First-principles data

AgRb₃O₂ in Ibam, #72 by DFT (r2SCAN) → density 4.587 g/cm³, mean distance to the nearest neighbour 2.435 Å, lattice constant a 6.370 Å, lattice constant b 12.43 Å, lattice constant c 7.246 Å, mean distance from the Rb site to its 4 nearest neighbours 2.911 Å
PtFe₃ in Pmmm, #47 by DFT (r2SCAN) → density 11.6 g/cm³
ReGa3 in P42/mnm by DFT (r2SCAN) → density 8.92 g/cm³
Zr2PtSb4 in P-4m2 by r²SCAN+rVV10 → density 8.84 g/cm³, energy above competing phases 141 meV/atom, cohesive energy 4.79 eV/atom, states at Fermi level 0.30 per eV per atom